Computed values

Experiment gives TaCl4 (C2/m) a formation enthalpy of -705 kJ/mol, or -1.461 eV/atom (monoclinic, 298 K). We ran DFT-HSE06 on TaCl4 (C2/m, No. 12) and found that its energy of formation is -1.45 eV/atom.
We ran DFT-r2SCAN on BaPt2Zn5 (Immm) and found that its energy of formation is -0.49 eV/atom.